Simulation summary

SSe$_2$Y$_3$ (No. 164); r2SCAN meta-GGA; incompressibility 88 GPa